With r2SCAN, we obtain for rhombohedral Cu$_{2}$Cr$_{3}$TiS$_{8}$ [R$\bar{3}$m] (temp. 300 K) (remark: metallic, and in good metals electrons carry most of the heat; the lattice part leaves out scattering by electrons, so may be too high) a lattice thermal conductivity κ$_{L}$ of 9.4 W/(m K), an isotopically pure κ$_{ph}$ of 9.4 W/(m K), a phonon thermal conductivity κ$_{ph}$ in grains of size 100 nm of 4.0 W/(m K), a phonon thermal diffusivity of 4.4 mm²/s, a constant-volume volumetric heat capacity ρc_v of 2.13 MJ/(m³ K) and a C$_{v}$-weighted anharmonic phonon linewidth as % of frequency of 1.9.
Calculations on orthorhombic Ba$_{2}$MgBiAs [Cmc2$_{1}$] (temp. 300 K) with r2SCAN+rVV10 yield a lattice thermal conductivity κ$_{L}$ of 2.0 W/(m K), an isotopically pure κ$_{ph}$ of 2.0 W/(m K), a phonon thermal conductivity κ$_{ph}$ in grains of size 100 nm of 1.4 W/(m K), a phonon thermal diffusivity of 1.8 mm²/s, a constant-volume volumetric heat capacity ρc_v of 1.12 MJ/(m³ K) and a C$_{v}$-weighted anharmonic phonon linewidth as % of frequency of 1.4.